Crystal & Method & E$_{binding}$ [eV] & log10 threshold voltage drift (mV) & log10 of the gate leakage current density in A/cm² & log10 of the random telegraph noise in µV \\
\hline
lone Zr in HfO2, 3.25 nm on 1.4 nm of SiO2 with a dipole of +0.4 V & VASP (PBEsol, Makov-Payne) & 0.000 & -0.673 & -4.77 & 2.28 \\